[r2SCAN] Fe2MnSi in P4/mmm: states at the Fermi level = 0.30 per eV per atom
[r2SCAN] MgHfPt2 in Fm-3m: states at the Fermi level = 0.44 per eV per atom
[r2SCAN] CaCo2AsP in I4mm: states at the Fermi level = 0.43 per eV per atom
[r2SCAN] Ti3AlO in Pm-3m: states at the Fermi level = 0.99 per eV per atom
[r2SCAN] NbRuZn4 in F-43m: states at the Fermi level = 0.47 per eV per atom
[r2SCAN+rVV10] Fe2Ga2S5 in P6_3/mmc: states at the Fermi level = 0.56 per eV per atom
[r2SCAN] Mg4RuIrSi2 in P-6m2: states at the Fermi level = 0.43 per eV per atom
[r2SCAN] CoRuIr3 in C2/m: states at the Fermi level = 0.87 per eV per atom
[r2SCAN] YPt2GaAl in I-4m2: states at the Fermi level = 0.51 per eV per atom
[r2SCAN] Y2Rh3IrP4 in P-4m2: states at the Fermi level = 0.38 per eV per atom
[r2SCAN] MnPt5Zn2 in I4/mmm: states at the Fermi level = 0.59 per eV per atom
[r2SCAN] IrCuGa2 in Cmme: states at the Fermi level = 0.10 per eV per atom
[r2SCAN] YPt2Al in P6_3/mmc: states at the Fermi level = 0.49 per eV per atom
[r2SCAN] tricopper silicide in C2/m: states at the Fermi level = 0.24 per eV per atom
[r2SCAN+rVV10] Ca3La3YS8 in R-3m: states at the Fermi level = 0.29 per eV per atom
[r2SCAN] Sc11Cu4Al9 in Cmmm: states at the Fermi level = 0.58 per eV per atom